DFT results

chalcopyrite In0.5Ga0.5As by r2SCAN+rVV10 → average volume per atom 25.1 Å3/atom
In3ZnZr12 [P4/mmm] by DFT (r2SCAN) → imaginary part of the interband dielectric function at 0.5 eV 64, imaginary part of the interband dielectric function at 0.75 eV 67, imaginary part of the interband dielectric function at 1 eV 50, imaginary part of the interband dielectric function at 1.25 eV 42, imaginary part of the interband dielectric function at 1.5 eV 30, imaginary part of the interband dielectric function at 2 eV 22
ISe4Tc3 [P21/c] by hybrid DFT (HSE06) → calculated Eg 1.45 eV
NaRbS [P4/nmm] by r2SCAN+rVV10 → shear modulus 13.1 GPa, elastic modulus (E) 33.7 GPa, ν 0.29, mass density 2.86 g cm⁻³, B 26.3 GPa, universal elastic anisotropy (AU) 0.46